formula	space group	functional	remark	energy of formation [eV/atom]
cubic Sc5AgS8	F-43m, no. 216	PET-MAD-S 1.6 (machine-learned potential)	-	-1.99
Sm3Mg2In	P4/mmm	r²SCAN	-	-0.30
Hg2MgSTe2	Cm	HSE	doubtful: it includes the strain energy of another functional's geometry	-0.55
Sr2CoAuIn4	Amm2	MACE-MPA-0 (machine-learned potential)	-	-0.36
tetragonal Mn2ZnGa	P4/mmm, no. 123	RPA@PBEsol	doubtful: it includes the strain energy of another functional's geometry	-0.13
tetragonal Ti5MoBi2	I4/mmm, no. 139	r²SCAN	-	-0.13
triclinic (AsF3)(BF3)	P-1, no. 2	r²SCAN+rVV10	-	-2.64
orthorhombic Au14InSb	Amm2, no. 38	r²SCAN	-	0.02
AuC4P3	Ima2	rev-vdW-DF2	-	0.91
KCd2Zn2As3	R-3m	GGA-PBEsol	-	-0.22
La2Ga6Sn	P-3m1	r²SCAN	-	-0.53
monoclinic Sr3CoMn2O9	C2/m, no. 12	r²SCAN+U	-	-2.30